DFT results

Mn8Ga4CN3 (P-3m1) by r²SCAN (remark: metallic, and in good metals electrons carry most of the heat) → K/G 1.32, vl 5.25 km s⁻¹, transverse speed of sound 3.22 km s⁻¹, average sound velocity 3.56 km s⁻¹, Debye temperature 465 K, κ_min 1.3 W/(m·K)
HfPd2Au2 (C2/m) by r²SCAN (remark: metallic, and in good metals electrons carry most of the heat) → K/G 3.03, vl 4.03 km s⁻¹, transverse speed of sound 1.93 km s⁻¹, average sound velocity 2.17 km s⁻¹, Debye temperature 253 K, κ_min 0.67 W/(m·K)
La2Ru3Zn (R-3m) by r²SCAN (remark: metallic, and in good metals electrons carry most of the heat) → K/G 6.02, vl 3.98 km s⁻¹, transverse speed of sound 1.47 km s⁻¹, average sound velocity 1.67 km s⁻¹, Debye temperature 186 K, κ_min 0.54 W/(m·K)
Sc3IrZn2 (Cmmm) by r²SCAN (remark: metallic, and in good metals electrons carry most of the heat) → K/G 2.06, vl 4.91 km s⁻¹, transverse speed of sound 2.67 km s⁻¹, average sound velocity 2.97 km s⁻¹, Debye temperature 340 K, κ_min 0.84 W/(m·K)
YZrIr (Pnma) by r²SCAN (remark: metallic, and in good metals electrons carry most of the heat) → K/G 3.44, vl 4.07 km s⁻¹, transverse speed of sound 1.86 km s⁻¹, average sound velocity 2.10 km s⁻¹, Debye temperature 222 K, κ_min 0.55 W/(m·K)
Sr2Cu3InGe4 (P-4m2) by r²SCAN (remark: metallic, and in good metals electrons carry most of the heat) → K/G 1.92, vl 4.37 km s⁻¹, transverse speed of sound 2.42 km s⁻¹, average sound velocity 2.70 km s⁻¹, Debye temperature 297 K, κ_min 0.70 W/(m·K)
K2Hf3OF12 (R-3m) by r²SCAN → K/G 1.66, vl 4.48 km s⁻¹, transverse speed of sound 2.59 km s⁻¹, average sound velocity 2.87 km s⁻¹, Debye temperature 360 K, κ_min 0.95 W/(m·K)
samsonite (Ag4MnSb2S6) by r²SCAN → K/G 2.24, vl 3.58 km s⁻¹, transverse speed of sound 1.90 km s⁻¹, average sound velocity 2.12 km s⁻¹, Debye temperature 226 K, κ_min 0.53 W/(m·K)